Formula & Symmetry & Theory & Remark & Result \\
\hline
Pd$_{6}$AsS & #26 & HSE06 hybrid DFT & - & total magnetic moment 0.00 μB/formula unit \\
Ti$_{2}$Tl$_{5}$Cl$_{12}$ & #5 & r2SCAN+U+rVV10 & - & net moment per formula unit 0.00 μB \\
CuAgNi$_{4}$ & #38 & r2SCAN+rVV10 & another spin order may be lower & magnetic moment 2.39 μB per formula unit \\
Heusler Rh2MnSn & Fm-3m & RPBE & in its own antiferromagnetic order & total magnetic moment 0.00 μB/formula unit \\
FeLuSi & #62 & DFT (PBEsol) & - & magnetic moment 0.00 μB/formula unit \\
F1 Mo1 O4 Rb3 & R3m, rhombohedral & r2SCAN meta-GGA & - & total spin moment per formula unit 0.00 μB \\
Pd$_{2}$Rh$_{2}$CoSr & #65 & r2SCAN meta-GGA & - & magnetic moment 3.61 μB per formula unit \\
BeZnMg$_{2}$Te$_{4}$ & #121 & r2SCAN meta-GGA & - & total magnetic moment per formula unit 0.00 μB \\
AlAuLi$_{2}$As$_{2}$ & #72 & r2SCAN+rVV10 & - & total magnetic moment 0.00 μB per formula unit \\
Li2MgMn3O8 & R-3m & r2SCAN meta-GGA & - & magnetic moment 0.00 μB per formula unit \\
La3GdCd12 & P-6m2 & r2SCAN meta-GGA & another spin order may be lower & net magnetic moment 7.48 μB/formula unit \\
Co$_{2}$Hf$_{2}$Si & #65 & r2SCAN meta-GGA & - & magnetic moment 0.00 μB per formula unit \\
Zn$_{2}$AuEuGe & #42 & rev-vdW-DF2+U & another spin order may be lower & net moment per formula unit 7.06 μB \\
Pd$_{3}$MgK$_{2}$F$_{12}$ & #12 & r2SCAN meta-GGA & - & total magnetic moment 0.00 μB/formula unit \\
AlAcO$_{3}$ & #221 & r2SCAN meta-GGA & - & net magnetic moment 0.00 μB/formula unit \\
WGa$_{20}$Sc$_{11}$O$_{48}$ & #22 & r2SCAN meta-GGA & the magnetic order is undecided & net magnetic moment 1.00 μB/formula unit \\
Ca1 Cr1 Mo1 O6 & Cm, monoclinic & r2SCAN meta-GGA & another spin order may be lower & total magnetic moment 2.00 μB per formula unit \\
α-MgLiN & #216 & r2SCAN meta-GGA & - & net magnetic moment 0.00 μB per formula unit \\
Nb$_{2}$ScN$_{2}$ & #164 & r2SCAN+D4 & - & total magnetic moment 0.00 μB/formula unit \\
Au$_{3}$FeF$_{7}$ & #65 & HSE06 hybrid DFT & another spin order may be lower & total spin moment 4.00 μB/formula unit \\
Sr2MgMn2P2O2 & R-3m & r2SCAN meta-GGA & - & total magnetic moment 0.00 μB per formula unit \\
DySeF & #129 & HSE06+D3 & 4f moments left out & magnetic moment per formula unit 0.00 μB \\
IrSi3 & P63mc & r2SCAN0 & - & total magnetic moment per formula unit 0.00 μB \\
Sn$_{2}$Rh$_{3}$Ge & #174 & r2SCAN meta-GGA & - & total magnetic moment 0.00 μB per formula unit \\